Simulation summary

Task: estimate the DFT (PBEsol) result for GeSi3 (space group P-4m2).
Answer: cell volume V (4 atoms) 82.44 Å³

Task: estimate the DFT (PBEsol) result for NbGaF6 (space group #2).
Answer: cell volume V 154.5 Å³ and number of atoms in the cell 8

Task: estimate the DFT (r2SCAN) result for Cu2S (space group Pn-3m).
Answer: cell volume V (Z = 2) 118.2 Å³

Task: estimate the DFT (r2SCAN) result for LiAuSn (space group #194).
Answer: cell volume V 116.5 Å³ and number of atoms in the cell 6

Q: What does DFT (r2SCAN) give for BaSrAl8 (space group #123)?
A: The cell volume V is 229.1 Å³ and the number of formula units Z is 1.

Task: estimate the DFT (PBE) result for antiperovskite Ni3CdN.
Answer: cell volume V 57.97 Å³ and number of formula units Z 1

Q: What does DFT-LDA give for GaAl3P3As (space group #8)?
A: The cell volume V (16 atoms) is 327.9 Å³.

Q: What does DFT (PBEsol) give for Au4B4TeSSe6 (space group P1)?
A: The cell volume V is 294.8 Å³ and the number of atoms in the cell is 16.